Computed values

| Formula | Space group | Case | Theory | Remark | Result |
|---|---|---|---|---|---|
| Sn₃BrF₅ | P2₁/c | - | r2SCAN meta-GGA | - | pressure derivative of the band gap -109 meV/GPa; calculated band-gap deformation potential dE_g/d ln V 1.94 eV; calculated V(∂Eg^dir/∂V) 2.41 eV; B 17.7 GPa |
| HoGa3 | P63/mmc | - | r2SCAN meta-GGA | - | CIELAB lightness L* 88; a* value 0.00; b* value 1; chroma C* 2 |
| CuSbTe | C2/m | - | r2SCAN+rVV10 | - | Cu 3d PDOS at EF (states/eV/Cu atom) 0.052; Sb 5s PDOS at EF (states/eV/Sb atom) 0.011; Sb 5p PDOS at EF (states/eV/Sb atom) 0.078; Te 5s PDOS at EF (states/eV/Te atom) 0.002; Te 5p PDOS at EF (states/eV/Te atom) 0.12 |
| HoAlO₃ (holmium aluminate) | Pnma | - | r2SCAN meta-GGA | - | dimensionless Fröhlich coupling strength for electrons 3.38; polaron binding energy for electrons 276 meV; hole–LO-phonon Fröhlich coupling αh 3.98; binding energy of the hole polaron 329 meV; polaron mass for holes 6.8 m_e |
| Rh-Ag-In compound Rh₃AgIn₄ | R3̄m | - | r2SCAN meta-GGA | - | density of states at the Fermi level 0.32 per eV per atom |
| Fm-3m Rh(110) on C2/c SrGeO3(10-1) | - | - | r2SCAN+rVV10 | this method failed a lab check: work of separation | work per unit area to separate the interface into two free surfaces 0.88 J/m2 |
| SrLaFeSnO6 | Pc | - | CAM-B3LYP | not the ground state | magnetic moment per atom 0.50 μB per atom |
| Al₄N₃P | P4̄3m | - | AK13 | - | hole effective mass mh* harmonically averaged over directions 0.724 m_e |
| cobalt indium titanium sulfide CoInTiS₃ | P2₁/m | - | r2SCAN and PBEsol+U | - | highest polar LO phonon frequency 392 1/cm |
| K₃O(NO₂) | I4cm | - | r2SCAN meta-GGA | - | effective mass of electrons 16.00 m_e |
| V₃O₇ (trivanadium heptoxide) | C2/c | (100) slab, top layer O, then O and VO | r2SCAN+U | - | magnetization integrated within the sphere around each topmost V atom 0.70 Bohr magnetons |
| scheelite-type ScVO4 | I41/a | -2% biaxial strain in the (110) plane | DFT (PBEsol) | - | energy relative to the unstrained structure 3.050 meV per atom; average in-plane stress (tensile positive) -2.294 GPa |
| Laves phase U₂Fe₃Ge | P6₃/mmc | - | r2SCAN meta-GGA | - | free-carrier plasma energy without interband screening 2.41 eV; lowest principal unscreened plasma frequency 2.16 eV; first (lowest) plasmon energy 16.50 eV; Q_LSP (−ε′/ε″) at 633 nm 0.10; αs (opaque sample) 39 %; VLT (10 nm film) 17 % |
| Cu₂CaGeS₂Se₂ | C2 | - | MACE-MPA-0 (machine-learned potential) | without LO-TO splitting | highest phonon wavenumber at q = 0 (without LO–TO splitting) 352 1/cm |
| iridium gallium germanide Ir₂GaGe | Pmn2₁ | - | r2SCAN+rVV10 | - | rigidity modulus 55 GPa; Young's modulus (Y) 149 GPa |
| BaMg(CO₃)₂ (barium magnesium carbonate) | R3̄ | point defect Oᵢ, under the most favorable growth conditions for the defect | r2SCAN with HSE06 band edges | further charges may be stable | formation energy (EF = Eg/2) 1.85 eV |
| AgAl(SO4)2 | C2/m | (110) surface, ending in half a plane of O over S, half a plane of O and 2 O, from the bulk band edges | r2SCAN meta-GGA | - | CBM depth below vacuum 5.00 eV |
| Y-Zr-Bi compound YZrBi | P4/nmm | (100) slab, 6.5 Å thick layer | r2SCAN meta-GGA | - | surface energy 1.26 J/m2 |
| Ba₃Ca₃As₄P₂ | P6̄2m | - | r2SCAN+rVV10 | - | ratio of bulk to shear moduli (K/G) 2.13; speed of longitudinal sound waves 4.21 km/s; vt 2.26 km/s; mean acoustic wave velocity 2.53 km/s; Debye temperature TD 241 K; minimum lattice thermal conductivity 0.50 W/m-K |
| cesium cadmium indium bromide CsCd₂InBr₈ | P1̄ | - | r2SCAN+rVV10 | - | energy above hull (E_hull) 51 meV per atom; cohesive energy 2.68 eV/atom; density ρ 4.58 g cm⁻³ |
| Rb₂Nb₂₅Sb₆Te₄I₂ | P4̄m2 | - | r2SCAN+rVV10 | - | ΔEf -0.44 eV/atom |
| amorphous Ti44Hf32Y24 oxide | - | - | r2SCAN+rVV10 | a learned potential made the glass | harmonic heat capacity at 100 K 0.163 J/(g K); harmonic heat capacity at 150 K 0.253 J/(g K); harmonic heat capacity at 200 K 0.323 J/(g K); harmonic heat capacity at 250 K 0.376 J/(g K); harmonic heat capacity at 300 K 0.415 J/(g K); harmonic heat capacity at 400 K 0.464 J/(g K) |
| CsMnBr₃ (cesium manganese bromide) | P6₃/mmc | 300 K | r2SCAN+U+rVV10 | - | median phonon MFP for thermal transport 5.2 nm; v_median of heat-carrying phonons 1.6 km/s; median τ of heat-carrying phonons 2.5 ps |
| copper indium gallium sulfide Cu₂InGaS₄ | I4̄ | - | HSE06 hybrid DFT | - | density ρ 4.513 g cm⁻³; mean nearest-neighbour (NN) spacing 2.330 angstrom; a 5.456 angstrom; c-axis lattice parameter 10.87 angstrom; average distance from Ga to its 4 nearest neighbors 2.298 angstrom; average distance from In to its 4 nearest neighbors 2.471 angstrom |